Simulation summary

Tl4Se2S (Cmcm, No. 63) by r2SCAN+rVV10 -> R(450 nm) 32 %, R(550 nm) 32 %, R(633 nm) 33 %, R(650 nm) 33 %